Task: estimate the r2SCAN with HSE06 band edges result for Mg on In's site in InAlN2 (I-42d) (remark: further charges may be stable).
Answer: zero phonon line (electron capture at charge 0) 1.94 eV, relaxation energy (electron capture at charge 0) 0.58 eV, mean phonon energy (electron capture at charge 0) 61 meV, lower bound on the Huang Rhys factor (electron capture at charge 0) 9.5, classical barrier to nonradiative capture (electron capture at charge 0) 0.81 eV and emission peak if radiative (electron capture at charge 0) 1.37 eV

Task: estimate the hybrid DFT (HSE06) result for O-site Cl in corundum-type Mg4Ta2O9 (12g site at (0.03, 0.35, 0.92)).
Answer: zero phonon line (hole capture at charge 0) 5.00 eV, relaxation energy (hole capture at charge 0) 1.18 eV, mean phonon energy (hole capture at charge 0) 73 meV, lower bound on the Huang Rhys factor (hole capture at charge 0) 16.2, classical barrier to nonradiative capture (hole capture at charge 0) 3.07 eV and emission peak if radiative (hole capture at charge 0) 3.81 eV